Calculated properties

r2SCAN+rVV10 shifted to the HSE06 gap predicts that C7H12ClCuN5O6 (P-1) has a photon energy at which the direct absorption coefficient reaches 1 μm⁻¹ of 3.24 eV, a calculated offset of the absorption onset above the band gap of 0.00 eV, a photon energy at which the direct absorption coefficient reaches 10 μm⁻¹ of 4.00 eV, an absorption coefficient at 589 nm from direct transitions of 0.00 per μm and a photovoltaic efficiency limit of a 0.5 μm film from direct optical transitions of 1.5 %.

DFT (r2SCAN) gives YbH2 (Fm-3m) a density of states at the Fermi energy of 1.13 per eV per atom.

r2SCAN+SOC predicts that n-type carriers in CaAlSiH (P3m1) (remark: The undoped crystal's own electrons and holes change the coefficient by 10 μV/K or more up to 10¹⁸ per cm³ at 600 K and up to 10¹⁹ at 900 K, and the second set's often at heavier doping and lower temperature too. Those values hang on the gap, and on giving electrons and holes the same relaxation time. r2SCAN usually makes a gap too narrow. HSE06 gives these bands a gap of 0.89 eV) has a peak relaxation-time-normalized power factor at 300 K of 19 ×10¹⁰ W/(m K² s), a peak relaxation-time-normalized power factor at 600 K of 46 ×10¹⁰ W/(m K² s) and a peak relaxation-time-normalized power factor at 900 K of 76 ×10¹⁰ W/(m K² s).

DFT (r2SCAN) predicts that YSc2MgPt2 (P-3m1) has a bulk modulus K of 88 GPa.

r2SCAN shifted to the HSE06 gap gives Rb2Pu3AsO12 (P1) a n (λ = 589 nm, E at 51° to c) of 2.11, a 589 nm refractive index along an indicatrix axis inclined at 22° to a of 2.31 and a refractive index at 589 nm in a direction 38° from the b axis of 2.45.

r2SCAN and r2SCAN+rVV10 predicts that Mg2Al2Se5 (P-3m1) has a static εr of 9.4.

r2SCAN+rVV10 predicts that C20H28Cd3N2O20 (P-1) has a bulk modulus K of 32 GPa.

DFT (r2SCAN) gives Mg2Sn (Pnma) an absorptive part of the interband relative permittivity at 0.5 eV of 8.2, an absorptive part of the interband relative permittivity at 0.75 eV of 4.7, an absorptive part of the interband relative permittivity at 1 eV of 11, an absorptive part of the interband relative permittivity at 1.25 eV of 18, an absorptive part of the interband relative permittivity at 1.5 eV of 20 and an absorptive part of the interband relative permittivity at 2 eV of 34.

HSE06+D3(BJ) gives W2MoS3Se3 (Cm) (remark: doubtful) a me* of 0.55 m_0.

MACE-MPA-0+D3(BJ) (machine-learned potential) predicts that CsSnGaCl6 (P312) has an elastic modulus C44 of 6.19 GPa, an isotropic Poisson ratio (VRH) of 0.430, a polycrystalline longitudinal elastic wave velocity vl of 2.631 km/s, a transverse acoustic velocity vT in polycrystalline form of 0.921 km/s and an elastic Debye temperature θD of 95.51 K.

DFT (r2SCAN) predicts that Fe6Ga2Al (C2/m) has a logarithmic derivative of the magnetic moment with respect to volume of 0.55 and a bulk modulus B of 154 GPa.

DFT (r2SCAN) gives a (11-20)-oriented surface of Ta2NbWC3 (R3m) (thickness t = 6.2 Å) a workfunction of 3.93 eV.

DFT (r2SCAN) predicts that Hg2Mo2O7 (P-1) has a ΔE_hull of 0.0 meV per atom, a crystal binding energy relative to isolated atoms of 4.55 eV per atom, a theoretical density of 7.05 g/cm3 and a spin-orbit-corrected formation energy per atom of -1.634 eV per atom.

hybrid DFT (HSE06) gives a F_O-F_O pair in baddeleyite (zirconia) (remark: at or just beyond a band edge in HSE06) an acceptor ionization energy (0/-1) of 5.22 eV and a (0/-1) acceptor level below the conduction band of -0.01 eV.

r2SCAN+U predicts that Sr2FeZrO6 (Fm-3m) has a reflectivity for light of wavelength 450 nm of 12 %, a reflectivity for light of wavelength 550 nm of 6 %, a reflectivity for light of wavelength 633 nm of 7 % and a reflectivity for light of wavelength 650 nm of 7 %.

DFT (r2SCAN) predicts that HgCdTi2O6 (R3) has a self-trapping energy of the electron polaron of 0.19 eV and a self-trapped electron level depth of 1.37 eV.